At the r²SCAN+U level, SrNpZrO6 (P-31c) shows an energy above hull of 86 meV/atom and a density of 6.01 g/cm³.
At the TASK level, Ca$_2$ZrTiO$_6$ (P4/mmm) (remark: doubtful) shows a mean electron effective mass of 0.77 electron masses.
According to DFT (PBEsol), Cd4SnSiO8 (I-4) has a mean electron effective mass of 0.23 electron masses.
At the r2SCAN meta-GGA level, Hf$_3$Ti$_2$As$_3$ (P6$_3$/mcm) shows a colour CIELAB (L*) of 77, a colour CIELAB (a*) of -5, a colour CIELAB (b*) of 6 and a colour CIELAB (C*) of 8.
According to r²SCAN+D3(BJ), a freestanding sheet of TiMo$_2$S$_6$ (Cm) (1L) has a cleavage energy of 0.5 J/m².
At the r2SCAN meta-GGA level, ScPd$_2$Ga$_3$ (P6/mmm) shows a nearest neighbours (Pd–Ga) of 2.59 Å and a nearest neighbours (Sc–Pd) of 3.00 Å.
According to GW (G0W0 from r²SCAN), Sr$_6$GaN$_5$ (P6$_3$/mcm) has a calculated least direct gap of 1.28 eV, a quasiparticle weight at valence top of 0.71, a quasiparticle weight at conduction bottom of 0.79, a calculated band gap with spin-orbit coupling of 1.28 eV and a calculated least direct gap with spin-orbit coupling of 1.28 eV.
According to revTPSS, BaPtSi$_3$ (I4mm) ((001) plane strained biaxially by -1.5%) has a density of states within about 0.2 eV of the Fermi level of 0.314 states/eV per atom, an energy relative to the unstrained cell of 5.214 meV/atom and a mean in-plane stress, positive in tension of -3.025 GPa.